When CaNi2Si2 (I4/mmm) is calculated with r2SCAN meta-GGA, the frequency of the highest phonon mode is 359 cm^-1, the average phonon frequency is 233 cm^-1, the Debye temperature from the first moment of the phonon density of states is 447 K, the largest phonon band gap is 72 cm^-1, the zero-point vibrational energy (ZPVE) is 43.3 meV atom⁻¹ and the constant-volume specific heat capacity at 298 K is 0.520 J g⁻¹ K⁻¹. We ran r2SCAN meta-GGA on Ba2GeSi3O10 (P21) and found that its frequency of the highest phonon mode is 1144 cm^-1, its zone-center wavenumber ν_LO of the highest longitudinal mode is 1144 cm^-1, its average phonon frequency is 447 cm^-1, its Debye temperature from the first moment of the phonon density of states is 857 K, its largest phonon band gap is 63 cm^-1 and its zero-point vibrational energy (ZPVE) is 83.1 meV atom⁻¹. When Rb2LiCrI6 (C2/m) is calculated with r²SCAN+U+rVV10, the frequency of the highest phonon mode is 291 cm^-1, the zone-center wavenumber ν_LO of the highest longitudinal mode is 291 cm^-1, the average phonon frequency is 95 cm^-1, the Debye temperature from the first moment of the phonon density of states is 182 K, the largest phonon band gap is 48 cm^-1 and the zero-point vibrational energy (ZPVE) is 17.7 meV atom⁻¹. We ran r2SCAN meta-GGA on Nb3Sb2Te5 (I-43m) and found that its frequency of the highest phonon mode is 246 cm^-1, its average phonon frequency is 153 cm^-1, its Debye temperature from the first moment of the phonon density of states is 293 K, its largest phonon band gap is 23 cm^-1, its zero-point vibrational energy (ZPVE) is 28.4 meV atom⁻¹ and its constant-volume specific heat capacity at 298 K is 0.205 J g⁻¹ K⁻¹.